When Rb₂RuO₂F₄ in C2/m, monoclinic is calculated with DFT-r2SCAN, the electrons per atom (filled shells, F 2p) is 5.6 and the band centre from the valence band top (filled shells, F 2p) is -3.28 eV.
When Gd in Cmme is calculated with DFT-r2SCAN, the electrons per atom (filled shells, Gd 5d) is 2.1, the band centre from the Fermi level (filled shells, Gd 5d) is -1.01 eV, the electrons per atom (filled shells, Gd 4f) is 7.0 and the band centre from the Fermi level (filled shells, Gd 4f) is -5.63 eV.